Calculated properties

| compound | method | remark | result |
|---|---|---|---|
| Mn3Hf on amorphous HfO2 | r2SCAN | a learned potential made the glass | work function of the parted electrode 3.678 eV; unrelaxed work of separation 3.643 J/m² |
| MgNb on amorphous Al2O3 | r2SCAN | a learned potential made the glass | work function of the parted electrode 3.38 eV; unrelaxed work of separation 1.72 J/m² |
| a-HfO2/largely disordered CdHf interface, with 7 O/nm² at the interface | r2SCAN | a learned potential made the glass | work function of the parted electrode 4.470 eV |
| a-Al2O3/crystalline W3Tc interface, with 4.5 O/nm² at the interface | r2SCAN | a learned potential made the glass | work function of the parted electrode 5.287 eV; unrelaxed work of separation 2.355 J/m² |
| a-Al2O3/largely disordered CdIr interface, with 4.5 O/nm² at the interface | r2SCAN | a learned potential made the glass | work function of the parted electrode 4.758 eV |
| a-HfO2/W interface | r2SCAN | a learned potential made the glass | work function of the parted electrode 4.310 eV; unrelaxed work of separation 3.078 J/m² |
| crystalline HfYN2 on amorphous HfO2 with 2 O/nm² between them | r2SCAN | a learned potential made the glass | work function of the parted electrode 4.046 eV; unrelaxed work of separation 3.803 J/m² |